Calculated properties

[r²SCAN] Hf2CrB2 in P4/mbm: resistivity times mean free path along worst axis = 44.6 ×10⁻¹⁶ Ω m²